DFT results

| Crystal | Space group | Theory | Remark | Result |
|---|---|---|---|---|
| Cs2VI3F | No. 71 | HISS | - | cell volume V (Z = 2) 520.7 Å³; volume per atom 37.19 Å³ |
| TiNbC | No. 160 | SevenNet-l3i5 (machine-learned potential) | - | cell volume (hexagonal axes, 36 atoms) 497.4 Å³ |
| Ba2TiSnO6 | No. 123 | GGA-PBEsol | - | unit cell volume 133.1 Å³; number of atoms in the cell 10 |
| TaWN2 | No. 164 | GGA-PBEsol | - | unit cell volume 123.4 Å³; number of atoms in the cell 12 |
| CaSn2Sb2 | No. 164 | GGA-PBE | - | cell volume V (5 atoms) 167.1 Å³ |
| chromium phosphate | No. 12 | r²SCAN | - | volume of the unit cell 501.1 Å³; number of formula units Z 8 |
| ZnSiSbP | No. 24 | r2SCAN0 | - | volume of the unit cell (Z = 4) 362.9 Å³ |
| nickel orthotellurate | No. 146 | r²SCAN | - | cell volume V (hexagonal axes) 309.7 Å³; number of formula units Z 3 |
| VMo | No. 65 | vdW-DF-cx | - | cell volume V (4 atoms) 57.13 Å³ |
| wurtzite GaSb | P63mc | PBEsol+D3(BJ) | - | volume of the conventional unit cell (Z = 2) 110.4 Å³ |
| cadmium silicon phosphide chalcopyrite | - | HSEsol | - | unit cell volume (16 atoms) 332.0 Å³; volume per atom 20.75 Å³ |
| titanium diphosphide | No. 62 | r²SCAN | - | unit-cell volume (12 atoms) 170.5 Å³ |
| AuTlTe2 | No. 119 | r²SCAN | - | conventional cell volume 244.7 Å³; number of atoms in the cell 8 |
| La2(CN2)3 | No. 12 | HSE | - | conventional cell volume 329.8 Å³; number of formula units Z 2 |
| CsRb3H2Br2 | I4/mmm | DFT-LDA | - | unit cell volume 554.7 Å³; number of atoms in the cell 16; volume per atom 34.67 Å³ |
| CrAu2 | Pnma | HSE | not the ground state | unit cell volume 208.3 Å³; number of formula units Z 4 |